With r2SCAN meta-GGA, we obtain for orthorhombic Rh6Zn5Sb (Immm, no. 71) a DOS at E_F with SOC of 0.30 per eV per atom.
With r2SCAN meta-GGA, we obtain for NiPd4Au (Pmmm) a DOS at E_F with SOC of 0.87 per eV per atom.
With r2SCAN meta-GGA, we obtain for Ba2In6Sn3 (P-62m) a DOS at E_F with SOC of 0.47 per eV per atom.
Calculations on tetragonal AgAu4Zn15 (P4/mmm, no. 123) with r2SCAN meta-GGA yield a DOS at E_F with SOC of 0.23 per eV per atom.
Calculations on rhombohedral Sc3Ni8Sn (R3m, no. 160) with r2SCAN meta-GGA yield a DOS at E_F with SOC of 0.83 per eV per atom.
Calculations on La4IrIn (F-43m) with r2SCAN meta-GGA yield a DOS at E_F with SOC of 0.91 per eV per atom.
Calculations on monoclinic SrAu2In3 (C2/m, no. 12) with r2SCAN meta-GGA yield a DOS at E_F with SOC of 0.36 per eV per atom.
With r2SCAN meta-GGA, we obtain for Hf7S12 (P-1) a DOS at E_F with SOC of 0.30 per eV per atom and a cohesive energy per atom with spin-orbit coupling (SOC) of 5.84 eV per atom.